formula  symmetry  theory  result
Na9O5Pd  R3m  r2SCAN  unit cell volume (hexagonal axes) 664.6 Å³; number of formula units Z 3
rock salt scandium monoselenide  -  r2SCAN  unit cell volume (8 atoms) 163.5 Å³
silver aluminum selenide (AgAlSe2)  P3m1  LDA  unit cell volume 81.48 Å³; number of atoms in the cell 4
Hf2InN  R3m  PBEsol  unit cell volume (hexagonal axes, 12 atoms) 197.2 Å³
Mn3AlC  Pm-3m  LDA  unit cell volume (5 atoms) 51.65 Å³
HfTaW6S12Se4  Imm2  rVV10  unit cell volume (Z = 2) 951.5 Å³
O4SiSn  C2221  PBEsol  unit cell volume 389.9 Å³; number of formula units Z 4
N4YZr3  Pm-3m  r2SCAN  unit cell volume 100.7 Å³; number of formula units Z 1